vanadium ditelluride (VTe2) (#186) | r2SCAN+D3(BJ) (remark: another spin order may be lower) | total spin moment per formula unit: 1.34 μB
Ca2Mg2Zn (#139) | GGA-PBEsol | total spin moment per formula unit: 0.00 μB